According to TPSS, Ag₂GeTe₃ in Imm2 has a DOS near EF (about ±0.2 eV) of 0.194 states/eV per atom. According to r2SCAN+D4, AgLaBaO₄ in I4mm has a DOS near EF (about ±0.2 eV) of 0.250 states/eV per atom.